We ran r2SCAN, for the best-conducting or the mean polarisation on HgSnSr (#186) (remark: above a zero of ε1 at 0.34 eV that is too damped to count) and found that its energy of the first plasmon for the polarisation of highest conductivity or averaged over polarisations is 10.51 eV.
When PtTe (R-3m) is calculated with r2SCAN+rVV10, for the best-conducting or the mean polarisation, the energy of the first plasmon for the polarisation of highest conductivity or averaged over polarisations is 15.12 eV.
We ran r2SCAN+rVV10, for the best-conducting or the mean polarisation on Ca2Hg (#62) and found that its energy of the first plasmon for the polarisation of highest conductivity or averaged over polarisations is 3.29 eV.
When RbNb3S6 (P-3m1) (wavelength: 555, thickness: 200) is calculated with r2SCAN, for the best-conducting or the mean polarisation (remark: above a zero of ε1 at 1.32 eV that is too damped to count), the energy of the first plasmon for the polarisation of highest conductivity or averaged over polarisations is 8.14 eV.
We ran PBEsol, for the best-conducting or the mean polarisation on BaSrNb2O6 (Fm-3m) (wavelength: 633, thickness: 10) and found that its energy of the first plasmon for the polarisation of highest conductivity or averaged over polarisations is 2.09 eV.
We ran r2SCAN, for the best-conducting or the mean polarisation on Hf2S (#194) and found that its energy of the first plasmon for the polarisation of highest conductivity or averaged over polarisations is 20.41 eV.
We ran r2SCAN+rVV10, for the best-conducting or the mean polarisation on InMgN (#129) and found that its energy of the first plasmon for the polarisation of highest conductivity or averaged over polarisations is 12.86 eV.
We ran PBEsol, for the best-conducting or the mean polarisation on CIr3Y (#221) (wavelength: 633, thickness: 10) and found that its energy of the first plasmon for the polarisation of highest conductivity or averaged over polarisations is 7.99 eV.
When Mo3SiP2 (P-6m2) (wavelength: 633, thickness: 10) is calculated with r2SCAN, for the best-conducting or the mean polarisation, the energy of the first plasmon for the polarisation of highest conductivity or averaged over polarisations is 22.23 eV.
We ran r2SCAN, for the best-conducting or the mean polarisation on Ca5Au3 (I4/mcm) (remark: above a zero of ε1 at 3.67 eV that is too damped to count) and found that its energy of the first plasmon for the polarisation of highest conductivity or averaged over polarisations is 10.71 eV.
We ran PBEsol, for the best-conducting or the mean polarisation on H6Na2NiTi (#123) (wavelength: 1064, thickness: 10) and found that its energy of the first plasmon for the polarisation of highest conductivity or averaged over polarisations is 8.07 eV.
When As8CuPt3 (#148) is calculated with r2SCAN, for the best-conducting or the mean polarisation, the energy of the first plasmon for the polarisation of highest conductivity or averaged over polarisations is 20.70 eV.
When Li5N3Ni3 (#189) is calculated with r2SCAN+rVV10, for the best-conducting or the mean polarisation, the energy of the first plasmon for the polarisation of highest conductivity or averaged over polarisations is 4.42 eV.
When HfNbS4 (P2/m) (wavelength: 633, thickness: 10) is calculated with r2SCAN, for the best-conducting or the mean polarisation, the energy of the first plasmon for the polarisation of highest conductivity or averaged over polarisations is 1.19 eV.
When Ba4PtCd3 (Im-3m) is calculated with r2SCAN+rVV10, for the best-conducting or the mean polarisation, the energy of the first plasmon for the polarisation of highest conductivity or averaged over polarisations is 8.11 eV.
We ran PBEsol, for the best-conducting or the mean polarisation on CaP2Rh2 (#139) (wavelength: 800, thickness: 10) and found that its energy of the first plasmon for the polarisation of highest conductivity or averaged over polarisations is 16.63 eV.
We ran r2SCAN, for the best-conducting or the mean polarisation on Cl2Hf2N (#166) (wavelength: 633, thickness: 10) and found that its energy of the first plasmon for the polarisation of highest conductivity or averaged over polarisations is 21.90 eV.
We ran PBE, for the best-conducting or the mean polarisation on CdMg2Pt (#225) (wavelength: 633, thickness: 10) and found that its energy of the first plasmon for the polarisation of highest conductivity or averaged over polarisations is 12.33 eV.
We ran r2SCAN, for the best-conducting or the mean polarisation on CaPdCd (Pnma) and found that its energy of the first plasmon for the polarisation of highest conductivity or averaged over polarisations is 10.30 eV.
We ran r2SCAN, for the best-conducting or the mean polarisation on Ag2AlTi2 (#139) (remark: above a zero of ε1 at 1.46 eV that is too damped to count) and found that its energy of the first plasmon for the polarisation of highest conductivity or averaged over polarisations is 12.45 eV.
When C2CoLu (#38) is calculated with r2SCAN, for the best-conducting or the mean polarisation, the energy of the first plasmon for the polarisation of highest conductivity or averaged over polarisations is 15.68 eV.
We ran r2SCAN, for the best-conducting or the mean polarisation on CaPtSn (#62) and found that its energy of the first plasmon for the polarisation of highest conductivity or averaged over polarisations is 12.98 eV.
When LiCuSn (P63/mmc) (wavelength: 250, thickness: 10) is calculated with PBEsol, for the best-conducting or the mean polarisation, the energy of the first plasmon for the polarisation of highest conductivity or averaged over polarisations is 12.80 eV.
When NiSi3Y (#65) is calculated with r2SCAN+rVV10, for the best-conducting or the mean polarisation, the energy of the first plasmon for the polarisation of highest conductivity or averaged over polarisations is 17.42 eV.